| compound | space group | method | conventional cell volume (88 atoms) [Å³] |
|---|---|---|---|
| La2Np2O7 | Fd-3m | r²SCAN | 1398 |